Computed values

r2SCAN run on La5Cu4As4O4Cl2 (I4/mmm) finished: width of the photon-energy range with hyperbolic dispersion = 0.12 eV, mean imaginary part of the interband dielectric function from 800 to 2500 nm = 6.7
r2SCAN+rVV10 run on Ba2AgS2I2 (I4/mmm) finished: width of the photon-energy range with hyperbolic dispersion = 0.64 eV, mean imaginary part of the interband dielectric function from 800 to 2500 nm = 1.1
r2SCAN run on Zr10GeSb6 (P-31m) finished: width of the photon-energy range with hyperbolic dispersion = 0.00 eV, mean imaginary part of the interband dielectric function from 800 to 2500 nm = 39
r2SCAN run on Pd-Cu-Al compound Pd2CuAl3 (P4/mmm) finished: width of the photon-energy range with hyperbolic dispersion = 0.00 eV, mean imaginary part of the interband dielectric function from 800 to 2500 nm = 22
r2SCAN run on Ba-Au-Sn compound BaAu3Sn4 (P4/mmm) finished: width of the photon-energy range with hyperbolic dispersion = 0.00 eV, mean imaginary part of the interband dielectric function from 800 to 2500 nm = 33
r2SCAN run on BiCoS2 (R-3m) finished: width of the photon-energy range with hyperbolic dispersion = 0.75 eV, mean imaginary part of the interband dielectric function from 800 to 2500 nm = 10
r2SCAN run on barium lanthanum boride (Ba3LaB24) (P4/mmm) finished: width of the photon-energy range with hyperbolic dispersion = 0.26 eV, mean imaginary part of the interband dielectric function from 800 to 2500 nm = 4.6
r2SCAN run on beta-tantalum (P-42_1m) finished: width of the photon-energy range with hyperbolic dispersion = 0.00 eV, mean imaginary part of the interband dielectric function from 800 to 2500 nm = 66